Simulation summary

- hexagonal close-packed Lu(10-10) on a t-ZrO2(001) substrate, fit 2: r²SCAN+rVV10 (remark: this method failed a lab check: work of separation) interface separation energy 2.21 J/m²
- Ca3 Ga1 N3 [P6_3/m, no. 176], calculated at 600 K: r2SCAN meta-GGA κ_L,a 3.5 W/mK, b-axis lattice thermal conductivity 3.5 W/mK, c-axis lattice thermal conductivity 4.3 W/mK
- Hg2SnGeAs4 [I-4], (211) surface: r²SCAN+rVV10 surface energy 0.60 J/m²
- Cd2 Hg1 Te3 [Cmc2_1, no. 36], Te_Cd, Δμ at the growth limit of lowest defect ΔH_f: r²SCAN+rVV10 with HSE06 band edges E_f(q = +2, E_F = E_VBM) 0.91 eV, E_f(q = +1, E_F = E_VBM) 1.03 eV, E_f(q = 0, E_F = E_VBM) 1.23 eV, E_f(q = -1, E_F = E_VBM) 2.37 eV, E_f(q = -2, E_F = E_VBM) 3.26 eV
- Au1 Cu3 S2 [P1, no. 1]: r²SCAN with spin–orbit coupling (remark: The undoped crystal's own electrons and holes change the coefficient by 10 μV/K or more up to 10¹⁸ per cm³ at 600 K and up to 10¹⁹ at 900 K, and the second set's often at heavier doping and lower temperature too. Those values, of which some even have their sign reversed, hang on the gap, and on giving electrons and holes the same relaxation time. r2SCAN usually makes a gap too narrow. HSE06 gives these bands a gap of 1.12 eV) undoped electrical conductivity over relaxation time along the best-conducting direction at 300 K 0.00016 ×10¹⁸ per Ω m s, undoped electrical conductivity over relaxation time along the best-conducting direction at 600 K 0.056 ×10¹⁸ per Ω m s, undoped electrical conductivity over relaxation time along the best-conducting direction at 900 K 0.51 ×10¹⁸ per Ω m s, intrinsic conductivity per relaxation time σ/τ at 300 K along the second most conductive axis 0.00012 ×10¹⁸ per Ω m s, intrinsic conductivity per relaxation time σ/τ at 600 K along the second most conductive axis 0.042 ×10¹⁸ per Ω m s, intrinsic conductivity per relaxation time σ/τ at 900 K along the second most conductive axis 0.39 ×10¹⁸ per Ω m s
- H1 In1 S2 [Pmn2_1, no. 31]: r²SCAN with spin–orbit coupling r²SCAN bandgap including SOC 1.44 eV
- Rb3IrF6 [C2/m]: r2SCAN meta-GGA V/N 18.9 Å³ per atom
- Dy1 Na1 O2 [I4_1/amd, no. 141]: r2SCAN meta-GGA CBM effective mass 0.42 mₑ
- Ag1 Cs2 S4 V1 [Fddd, no. 70]: HSE06 hybrid DFT ε_∞ 3.99, refraction index 2.00, optical anisotropy Δn 0.292, below-gap reflectance 0.111, high-frequency polarizability α_∞ 28.9 Å³ per formula unit
- kesterite-type copper cobalt tin selenide: r2SCAN meta-GGA average Cu Bader charge 0.43 e, average Co Bader charge 0.76 e, average Sn Bader charge 1.20 e, average Se Bader charge -0.70 e
- Mg1 Mn1 Sc2 [P4/mmm, no. 123]: MACE-MPA-0 (machine-learned potential) E_f -0.04 eV atom⁻¹
- BaZrO3 (barium zirconium oxide) [R-3, no. 148]: r2SCAN meta-GGA ab-plane effective electron mass 0.82 mₑ, conduction-band effective mass along c 0.54 mₑ